Calculated properties

Sn₃TeSe₅ (No. 146) / rev-vdW-DF2 / unit cell volume (hexagonal axes, Z = 3) 735.5 Å³
Ba₂Bi₂O₅ (No. 123) / SCAN+rVV10 / unit cell volume 160.1 Å³ / number of formula units Z 1
ZnHfN₂ (No. 122) / PBEsol / cell volume V 212.2 Å³ / number of atoms in the cell 16 / volume per atom 13.26 Å³
CrNbHfN₃ (No. 44) / r2SCAN / unit cell volume (12 atoms) 127.1 Å³ / volume per atom 10.59 Å³